ZnMnTeSe (R3m) by r²SCAN+rVV10 and HSE06 → highest polar LO phonon frequency 241 cm-1